Simulation summary

compound  symmetry  functional  result
CuPuSn  Pnma, no. 62  DFT (r2SCAN)  volume of the unit cell (Z = 4) 266.3 Å³
Ag7Cu2  P-1  DFT (r2SCAN)  unit cell volume (Z = 1) 144.4 Å³
BrIn  I41/amd, no. 141  r2SCAN+rVV10  volume of the unit cell (Z = 8) 499.0 Å³
multilayer C2Ti3 MXene  -  DFT (PBEsol)  unit cell volume 120.2 Å³; number of formula units Z 2
Al5B2N8Sc  P3m1, no. 156  TM  volume of the unit cell 156.8 Å³; number of formula units Z 1
CrCs2N5O15  P3221, no. 154  r2SCAN+U  conventional cell volume (69 atoms) 1077 Å³
HfNiP  P-6m2, no. 187  PET-OMat-S (machine-learned potential)  unit cell volume 43.36 Å³; number of atoms in the cell 3
BIr3Pa  Pm-3m, no. 221  DFT (r2SCAN)  cell volume V (Z = 1) 76.80 Å³; volume per atom 15.36 Å³
RbTaN2  R-3m  DFT (r2SCAN)  conventional cell volume (hexagonal axes, Z = 3) 174.8 Å³; volume per atom 14.57 Å³
AsGeMoRh  P21/m, no. 11  DFT (r2SCAN)  conventional cell volume (Z = 2) 126.2 Å³
AgCu2Ru  P3m1, no. 156  SevenNet-0 (machine-learned potential)  cell volume V 56.16 Å³; number of formula units Z 1
Mg4RhAu3  Im-3m  DFT (r2SCAN)  cell volume V (Z = 2) 265.9 Å³
IrRhZnGa  F-43m  hybrid DFT (HSE06)  unit cell volume 216.5 Å³; number of atoms in the cell 16
SnZn5Se2Te4  P3m1  DFT (r2SCAN)  cell volume (12 atoms) 343.7 Å³
Fe2S5SbSc  P-1, no. 2  r2SCAN+rVV10  unit-cell volume 2293 Å³; number of atoms in the cell 108
AgBaIrH6  F-43m  PET-MAD-S 1.6 (machine-learned potential)  unit cell volume (36 atoms) 443.1 Å³